DFT results

compound & symmetry & system & functional & remark & result \\
\hline
NiHoSi$_{2}$ & Cmcm & - & DFT-r2SCAN & metallic, and in good metals electrons carry most of the heat & electronic thermal conductivity by Wiedemann Franz at 300 K 40 W/(m K); bulk over shear modulus 1.85; longitudinal sound speed 5.63 km/s; transverse sound speed 3.16 km/s; mean sound speed 3.51 km/s; Debye temperature 416 K; minimum lattice thermal conductivity 1.1 W/(m K) \\
PdPb$_{2}$Cl$_{6}$ & P2$_{1}$/c & calculated at 300 K & r2SCAN+rVV10 & - & cubic forces at classical thermal displacements percent of harmonic 22; four phonon percent of heat carrying phonons scattering 15; tunnelling percent of conductivity 30 \\